1. cubic V2WMo [F-43m]: r2SCAN elongation at peak tensile stress 18 %, theoretical tensile strength σ_max in the cubic [001] direction 31.6 GPa